DFT (r2SCAN) gives Mg on Hf's site next to a vacancy of O in HfZrO4 (Pc) (an ordered alloy) a transition level above valence band (0/-1) of 3.61 eV, a transition level above valence band (-1/-2) of 3.72 eV and a transition level above valence band (-2/-4) of 4.67 eV.

hybrid DFT (HSE06) predicts that Eu at the Zn position (Eu$_\text{Zn}$) in zinc-blende ZnS (F$\bar{4}$3m, cubic) has a transition level above valence band (+1/0) of 0.94 eV and a transition level below conduction band (+1/0) of 2.43 eV.

DD-RSH-CAM gives Zn on the Se site (Zn$_\text{Se}$) in ordered Mg$_{0.5}$Zn$_{0.5}$Se (Pmn2$_1$, orthorhombic) (Wyckoff position 2a (0, 0.43, 0.13)) a transition level above valence band (+2/+1) of 2.05 eV, a transition level below conduction band (+2/+1) of 1.77 eV, a transition level above valence band (+1/0) of 2.57 eV, a transition level below conduction band (+1/0) of 1.24 eV, a transition level above valence band (0/-1) of 3.08 eV and a transition level below conduction band (0/-1) of 0.73 eV.

hybrid DFT (HSE06) gives P at an interstitial site (P$_\text{i}$) in ferroelectric orthorhombic HfO$_2$ a transition level above valence band (-1/-3) of 4.32 eV and a transition level below conduction band (-1/-3) of 1.76 eV.

hybrid DFT (HSE06) gives the Al–B complex (Al$_\text{Si}$–B$_\text{C}$) in zinc-blende SiC (remark: at or just beyond a band edge in HSE06) a transition level above valence band (+1/0) of -0.03 eV and a transition level below conduction band (+1/0) of 2.26 eV.

r2SCAN with HSE06 band edges gives a P monovacancy (V$_\text{P}$) in IrSbP (P2$_1$/c, monoclinic) (remark: further charges may be stable) a transition level above valence band (0/-1) of 0.11 eV and a transition level below conduction band (0/-1) of 1.35 eV.

r2SCAN with HSE06 band edges gives Pm on Cd's site in Cd3ZnO4 (Pmn21) (site 2a at 0 0.16 0) (remark: further charges may be stable; Its formation energy is below zero at every Fermi level, so either the crystal takes up this defect in bulk, or a competing phase that would limit it isn't listed; 4f levels left out) a transition level above valence band (+1/0) of 1.29 eV and a transition level below conduction band (+1/0) of 0.01 eV.

hybrid DFT (HSE06) predicts that the P self-interstitial (P$_\text{i}$) in CdGeP$_2$ chalcopyrite has a transition level above valence band (+1/0) of 0.91 eV, a transition level below conduction band (+1/0) of 0.76 eV, a transition level above valence band (0/-1) of 1.18 eV and a transition level below conduction band (0/-1) of 0.49 eV.

hybrid DFT (HSE06) gives a B monovacancy (V$_\text{B}$) in Sr$_3$B$_6$O$_{11}$F$_2$ (P2$_1$, monoclinic) (Wyckoff position 2a (0.1, 0.86, 0.94)) a transition level above valence band (+2/+1) of 0.81 eV, a transition level below conduction band (+2/+1) of 6.43 eV, a transition level above valence band (+1/0) of 2.23 eV, a transition level below conduction band (+1/0) of 5.02 eV, a transition level above valence band (-2/-3) of 2.84 eV and a transition level below conduction band (-2/-3) of 4.40 eV.

hybrid DFT (HSE06) predicts that La at the Hf position (La$_\text{Hf}$) in melt-quenched amorphous Hf$_{16.67}$Si$_{16.67}$O$_{66.67}$ (site average) (remark: this method failed its lab check; a learned potential made the glass) has a transition level above valence band (0/-1) of 1.47 eV and a transition level below conduction band (0/-1) of 4.47 eV.

hybrid DFT (HSE06) gives C at the N position (C$_\text{N}$) in Zn$_2$VN$_3$ (Cmc2$_1$, orthorhombic) (Wyckoff position 4a (0, 0.35, 0.85)) a transition level above valence band (+3/+2) of 0.65 eV and a transition level below conduction band (+3/+2) of 1.70 eV.

r2SCAN with HSE06 band edges gives H at an interstitial site (H$_\text{i}$) in AgZn$_2$InS$_4$ (I$\bar{4}$2m, tetragonal) a transition level above valence band (+1/-1) of 1.87 eV and a transition level below conduction band (+1/-1) of 0.31 eV.

hybrid DFT (HSE06) predicts that N at the S position (N$_\text{S}$) in KBi$_2$CuS$_4$ (Cmc2$_1$, orthorhombic) (Wyckoff position 4a (0, 0.27, 0.64)) (remark: further charges may be stable) has a transition level above valence band (+1/0) of 0.02 eV, a transition level below conduction band (+1/0) of 1.48 eV, a transition level above valence band (0/-1) of 0.26 eV and a transition level below conduction band (0/-1) of 1.24 eV.

DD-RSH-CAM gives Te on Ga's site in Ga2Te3 (Cc) (site 4a at 0.03 0.25 0.5) a transition level above valence band (0/-1) of 0.48 eV, a transition level below conduction band (0/-1) of 1.01 eV, a transition level above valence band (-1/-2) of 1.36 eV, a transition level below conduction band (-1/-2) of 0.13 eV, a transition level above valence band (-2/-3) of 1.37 eV and a transition level below conduction band (-2/-3) of 0.12 eV.

When GaP (F-43m) is measured, the defect level above the valence band is 1.453 eV (for O, donor, first electron, P site, optical threshold from valence band to 1S(A1), optical absorption threshold) and the defect level below the conduction band is 0.898 eV (for O, donor, optical techniques). hybrid DFT (HSE06) predicts that O on P's site in zinc-blende GaP (F-43m) has a transition level above valence band (+1/0) of 1.38 eV, a transition level below conduction band (+1/0) of 0.85 eV, a transition level above valence band (0/-1) of 1.48 eV and a transition level below conduction band (0/-1) of 0.76 eV.

DD-RSH-CAM predicts that an O monovacancy (V$_\text{O}$) in BaAs$_2$O$_6$ (C2/c, monoclinic) (8f site, fractional coordinates 0.18, 0.38, 0.04) has a transition level above valence band (+2/0) of 3.86 eV and a transition level below conduction band (+2/0) of 3.30 eV.

hybrid DFT (HSE06) gives N on O's site in Na3OCl (Pm-3m) a transition level above valence band (+1/0) of 1.24 eV, a transition level below conduction band (+1/0) of 2.34 eV, a transition level above valence band (0/-1) of 3.03 eV and a transition level below conduction band (0/-1) of 0.55 eV.

hybrid DFT (HSE06) gives Ca on Ga's site next to Zn on Ga's site in beta-Ga2O3 (C2/m) a transition level above valence band (0/-1) of 0.98 eV, a transition level below conduction band (0/-1) of 3.20 eV, a transition level above valence band (-1/-2) of 1.55 eV and a transition level below conduction band (-1/-2) of 2.64 eV.

DD-RSH-CAM gives B on P's site in Na3BP2 (P21/c) (site 4e at 0.45 0.06 0.73) a transition level above valence band (+1/0) of 0.29 eV, a transition level below conduction band (+1/0) of 2.98 eV, a transition level above valence band (0/-1) of 1.82 eV, a transition level below conduction band (0/-1) of 1.45 eV, a transition level above valence band (-1/-2) of 2.46 eV and a transition level below conduction band (-1/-2) of 0.81 eV.

r2SCAN with HSE06 band edges predicts that P at the Si position (P$_\text{Si}$) in MgSi$_2$B$_{12}$ (Pnma, orthorhombic) (on the 4c site with fractional coordinates (0.42, 0.25, 0.1)) has a transition level above valence band (+1/0) of 2.55 eV and a transition level below conduction band (+1/0) of 0.09 eV.

hybrid DFT (HSE06) gives an O monovacancy (V$_\text{O}$) in clinopyroxene ZnSiO$_3$ (C2/c, monoclinic) (8f site, fractional coordinates 0.12, 0.09, 0.64) (remark: further charges may be stable; From another starting structure this defect rearranged the whole cell, so a lower form exists, its energies are upper limits, and its levels may be wrong) a transition level above valence band (+2/0) of 3.21 eV and a transition level below conduction band (+2/0) of 2.33 eV.

r2SCAN with HSE06 band edges predicts that Be at the Al position (Be$_\text{Al}$) in MgAl$_2$SiN$_4$ (I$\bar{4}$2m, tetragonal) (remark: further charges may be stable) has a transition level above valence band (0/-1) of 1.22 eV and a transition level below conduction band (0/-1) of 3.26 eV.

hybrid DFT (HSE06) predicts that Bi at the Y position (Bi$_\text{Y}$) in melt-quenched amorphous Y$_{40}$O$_{60}$ (site average) (remark: this method failed its lab check; a learned potential made the glass) has a transition level above valence band (+2/+1) of 1.68 eV, a transition level below conduction band (+2/+1) of 3.52 eV, a transition level above valence band (+1/0) of 1.25 eV, a transition level below conduction band (+1/0) of 3.95 eV, a transition level above valence band (0/-1) of 4.00 eV and a transition level below conduction band (0/-1) of 1.19 eV.

DD-RSH-CAM gives interstitial O in Cd3SiO5 (P4/nmm) (remark: further charges may be stable) a transition level above valence band (+1/0) of 2.23 eV, a transition level below conduction band (+1/0) of 1.50 eV, a transition level above valence band (0/-2) of 3.65 eV and a transition level below conduction band (0/-2) of 0.08 eV.

r2SCAN with HSE06 band edges gives S at the P position (S$_\text{P}$) in SrSi$_7$P$_{10}$ (P1, triclinic) (Wyckoff position 1a (0.55, 0.16, 0.91)) a transition level above valence band (+1/0) of 1.34 eV and a transition level below conduction band (+1/0) of 0.02 eV.

hybrid DFT (HSE06) gives N at the O position (N$_\text{O}$) in Bi$_3$InMo$_2$O$_{12}$ (C2/c, monoclinic) (8f site, fractional coordinates 0.09, 0.48, 0.09) a transition level above valence band (+3/+2) of 0.91 eV and a transition level below conduction band (+3/+2) of 3.05 eV.

r2SCAN with HSE06 band edges gives N on S's site in CaGa2S4 (Fddd) (site 32h at 0.0 0.34 0.5) a transition level above valence band (0/-1) of 0.91 eV and a transition level below conduction band (0/-1) of 3.04 eV.

r2SCAN+rVV10 with HSE06 band edges predicts that N at the As position (N$_\text{As}$) in BaGa$_2$As$_2$ (P2$_1$/c, monoclinic) (reduced coordinates (0.29, 0.11, 0.97), position 4e) (remark: further charges may be stable) has a transition level above valence band (0/-2) of 1.41 eV and a transition level below conduction band (0/-2) of 0.32 eV.

hybrid DFT (HSE06) gives C at the N position (C$_\text{N}$) in 2H-AlN a transition level above valence band (+3/+1) of 0.17 eV, a transition level below conduction band (+3/+1) of 5.43 eV, a transition level above valence band (+1/0) of 0.69 eV, a transition level below conduction band (+1/0) of 4.91 eV, a transition level above valence band (0/-1) of 1.69 eV and a transition level below conduction band (0/-1) of 3.91 eV.

DFT (r2SCAN) gives Mg on Si's site in amorphous Si3N4 (mean over sites) (remark: the same calculation in HSE06 failed its lab check in oxides; a learned potential made the glass) a transition level above valence band (-1/-2) of 0.59 eV.

PBE0 predicts that the Nb–Si complex (Nb$_\text{Zr}$–Si$_\text{Zr}$) in monoclinic ZrO$_2$ (P2$_1$/c, monoclinic) has a transition level above valence band (+2/+1) of 0.98 eV, a transition level above valence band (+1/0) of 4.44 eV and a transition level above valence band (0/-1) of 4.81 eV.

r2SCAN with HSE06 band edges gives a Ga monovacancy (V$_\text{Ga}$) in Ga$_4$SiO$_8$ (C2/m, monoclinic) (atomic position 4i: 0.46, 0, 0.28) a transition level above valence band (-2/-3) of 2.89 eV and a transition level below conduction band (-2/-3) of 1.70 eV.